DFT results

| compound | space group | theory | result |
|---|---|---|---|
| C | R-3m | GFN1-xTB (tight binding) | cell volume (hexagonal axes) 104.4 Å³; number of atoms in the cell 12; volume per atom 8.700 Å³ |
| Y₂GeSi₂ | No. 71 | optB88-vdW | cell volume (10 atoms) 209.0 Å³ |
| BaPbCl2F2 | P4mm | r2SCAN+rVV10 | unit cell volume 128.6 Å³; number of atoms in the cell 6; volume per atom 21.44 Å³ |
| Ga₂SiO₅ | No. 63 | r2SCAN | conventional cell volume (Z = 4) 320.2 Å³; volume per atom 10.01 Å³ |
| TaPtSi | Pnma | GAM | unit cell volume 177.6 Å³; number of atoms in the cell 12 |
| Ce₃Ni₄Si₄ | No. 71 | r2SCAN | volume of the unit cell (Z = 2) 377.5 Å³; volume per atom 17.16 Å³ |
| Ba₂PtZn₃Ga₄ | No. 115 | r2SCAN | unit cell volume (10 atoms) 217.9 Å³ |
| Ga4NSb2As | I-42m | PET-OMat-S (machine-learned potential) | unit-cell volume (Z = 2) 364.7 Å³ |
| Ta₅W₄Al | No. 123 | PET-OMat-S (machine-learned potential) | unit cell volume 170.6 Å³; number of atoms in the cell 10 |
| CaMn₂(P₂O₇)₂ | No. 1 | r2SCAN+U | conventional cell volume 300.3 Å³; number of atoms in the cell 21; volume per atom 14.30 Å³ |
| Ru5Pb3 | Cmmm | PBEsol | cell volume V (Z = 2) 266.8 Å³ |
| CdZnSnGeO₆ | No. 146 | PBEsol | cell volume V (hexagonal axes, 30 atoms) 343.4 Å³ |
| Ga4SSeTe4 | R3m | r2SCAN+rVV10 | unit cell volume (hexagonal axes) 748.9 Å³; number of formula units Z 3; volume per atom 24.96 Å³ |
| BaH2S2 | Cmc21 | r2SCAN+rVV10 | unit cell volume (20 atoms) 444.4 Å³ |
| ScAgGa | No. 44 | r2SCAN | conventional cell volume 221.8 Å³; number of formula units Z 4 |
| NbPt2 | Immm | HSE06 | cell volume V 93.81 Å³; number of atoms in the cell 6 |
| Hg₃AsS₄Cl | No. 186 | r2SCAN | volume of the conventional unit cell (Z = 2) 452.5 Å³; volume per atom 25.14 Å³ |
| HgCdSeTe | No. 115 | r2SCAN | unit cell volume 258.0 Å³; number of formula units Z 2 |
| β-Nb₃Br₈ | - | r2SCANh | cell volume V (hexagonal axes, Z = 6) 1789 Å³ |
| KCa₄AsO₃ | No. 187 | MACE-MPA-0 (machine-learned potential) | unit-cell volume (Z = 1) 218.0 Å³ |
| TiCu₂ | No. 191 | EAM (force field) | cell volume V (Z = 1) 42.07 Å³ |
| CuIr₂O₆ | No. 150 | r2SCAN | cell volume 272.2 Å³; number of atoms in the cell 27 |
| AlTa₃Co₈ | No. 156 | MACE-MPA-0 (machine-learned potential) | volume of the conventional unit cell 150.0 Å³; number of formula units Z 1 |
| Fe3Pd5 | Cmmm | r2SCAN | unit cell volume (16 atoms) 225.6 Å³ |
| BaAl₂O₄ | No. 5 | PBEsol | cell volume V 413.5 Å³; number of formula units Z 4; volume per atom 14.77 Å³ |
| Ga₅N₃As₂ | No. 5 | PBEsol | volume of the unit cell (20 atoms) 301.1 Å³; volume per atom 15.06 Å³ |
| IrTeBr | R3m | r2SCAN+rVV10 | cell volume V (hexagonal axes) 232.8 Å³; number of formula units Z 3; volume per atom 25.86 Å³ |
| AuCu3-type UAl₃ | - | LDA | cell volume V 73.24 Å³; number of formula units Z 1 |
| Rb₄AuCl₃ | No. 221 | PET-MAD-S 1.6 (machine-learned potential) | unit-cell volume 299.7 Å³; number of atoms in the cell 8 |
| SiC | No. 8 | r2SCAN | unit cell volume (Z = 10) 215.9 Å³; volume per atom 10.80 Å³ |
| stannite Cu2CdSiTe4 | I-42m | HSE06 | unit cell volume (Z = 2) 452.5 Å³; volume per atom 28.28 Å³ |
| Ag₂HgSiTe₄ | No. 111 | r2SCAN+rVV10 | conventional cell volume (Z = 3) 746.6 Å³ |